First-principles data

Compound	Symmetry	System	Method	Remark	Result	measured
Sr₂CmSbO₆	P2₁/c, No. 14	-	r²SCAN	-	VB1–VB2 splitting in the spin channel of the VBM 0.12 eV	-
CaTiO3	R-3c	-	r²SCAN	-	ΔH_f -3.43 eV per atom	CaTiO3 (α): formation enthalpy -1658.5 kJ/mol (298 K)
CsNO₃	Pmmn, No. 59	-	r²SCAN with spin–orbit coupling	-	bandgap (r2SCAN, SOC included) 3.73 eV	-
CsScP₂Se₇	C2, No. 5	-	r²SCAN+rVV10	-	density 4.09 g/cm³	-
Li₃NbO₄	I4/mmm, No. 139	-	r²SCAN	-	G-modulus 103 GPa; E-modulus 239 GPa; negative ratio of transverse to axial strain 0.16; density 4.14 g/cm³; hydrostatic bulk modulus 99.5 GPa; Ranganathan–Ostoja-Starzewski anisotropy index 1.0	-
AlCm₃S₆	Cmc2₁, No. 36	-	r²SCAN shifted to the HSE06 gap	-	photon energy at which the direct absorption coefficient reaches 1 μm⁻¹ 3.30 eV; computed energy difference ΔE (absorption onset minus band gap) 0.22 eV; photon energy at which the direct absorption coefficient reaches 10 μm⁻¹ 3.58 eV; α_dir(589 nm) 0.00 per μm; ideal solar cell efficiency for a 0.5 μm thick absorber with direct absorption only 2.4 %	-
4H-BaSrMn₂O₆	-	-	r²SCAN+U	-	ΔH_f -2.52 eV per atom	-
Rb₄Al₂S₅	Pna2₁, No. 33	-	r²SCAN+rVV10 shifted to the HSE06 gap	-	photon energy at which the direct absorption coefficient reaches 1 μm⁻¹ 4.62 eV; computed energy difference ΔE (absorption onset minus band gap) 0.36 eV; photon energy at which the direct absorption coefficient reaches 10 μm⁻¹ 5.14 eV; α_dir(589 nm) 0.00 per μm; ideal solar cell efficiency for a 0.5 μm thick absorber with direct absorption only 0.0 %	-
Ca₃Cu₂Ga₄	C2/m, No. 12	-	r²SCAN	-	average QTAIM charge of Ca 1.36 e; average QTAIM charge of Cu -0.67 e; average QTAIM charge of Ga -0.68 e	-
LaAu5Ga2	Immm	-	r²SCAN	-	interband ε_2 at 3 eV 8.0; interband ε_2 at 5 eV 6.7	-
La2Ag2Si3	Cmcm	-	r²SCAN	-	volume 21.4 Å³/atom	-
InBi	P6₃/m, No. 176	-	r²SCAN+rVV10	-	CIELAB lightness L* 90; a* -1; yellowness (b*) 0.00; CIELAB chroma 1	-
Si₀.₃₆Al₀.₃₅Hf₀.₂₉O₁.₃₂₇N₀.₃₃₂ glass	-	-	r²SCAN+rVV10	a learned potential made the glass	ion-clamped dielectric constant 3.42; static dielectric constant ε_0 10.2	-
PtNi	R3̄m, No. 166	+1% biaxial strain in the (11-20) plane	GAM	-	lowest zone-center optical phonon frequency (negative if imaginary) 125.4 1/cm	-
CsFe₂S₃	Cmcm, No. 63	-	HSE	-	computed E_gap 2.48 eV	-
CaYV₂O₆	Pc, No. 7	-	r²SCAN+U shifted to the HSE06 gap	-	computed energy difference ΔE (absorption onset minus band gap) 0.08 eV; photon energy at which the direct absorption coefficient reaches 10 μm⁻¹ 2.03 eV; ideal solar cell efficiency for a 0.5 μm thick absorber with direct absorption only 20.5 %	-
MgAlF₅·2H₂O	Imma, No. 74	-	r²SCAN with spin–orbit coupling	-	valence-band spin splitting Δ_v 0.00 meV; VB spin-splitting coefficient α 0.00 eV Å; conduction band spin-splitting energy 0.00 meV; spin-splitting coefficient α_CB 0.00 eV Å	-
Tl3Sr2NpS6	C2/m	-	r²SCAN+rVV10	-	energy above hull (E_hull) 43 meV/atom; crystal binding energy relative to isolated atoms 4.30 eV per atom; density 6.10 g/cm³; spin-orbit-corrected formation energy per atom -1.415 eV per atom	-
Ca₂YZn₉	R3̄m, No. 166	-	r²SCAN	-	spectral width of the indefinite-permittivity range 0.00 eV; absorptive part ε_2 of the interband dielectric function averaged from 800 to 2500 nm 42	-
Cu₃AgIn	Cm, No. 8	at 5 GPa	vdW-DF3-opt1	-	volume 13.8 Å³/atom	-
SrFeRhAs2	F222	F222 order	r²SCAN-L	doubtful: it includes the strain energy of another functional's geometry	E − E(I4̄m2 ordering) -28.19 meV/atom	-
Y3Cu2Zn	P-3m1	-	r²SCAN	-	elastic stiffness constant C11 122 GPa; elastic stiffness constant C12 47.9 GPa; elastic stiffness constant C13 44.4 GPa; elastic stiffness constant C33 126 GPa; elastic stiffness constant C44 34.7 GPa; elastic stiffness constant C14 -2.9 GPa	-
Zn₃Te₂Se	Cc, No. 9	electrons	r²SCAN with spin–orbit coupling	-	thermopower at 900 K for a doping level of 1e+18 cm⁻³ -376 μV K⁻¹; thermopower at 900 K for a doping level of 1e+19 cm⁻³ -193 μV K⁻¹; thermopower at 900 K for a doping level of 1e+20 cm⁻³ -107 μV K⁻¹	-
Sr₂AuO₂Br	R3̄m, No. 166	-	r²SCAN	-	ε(0) 7.9	-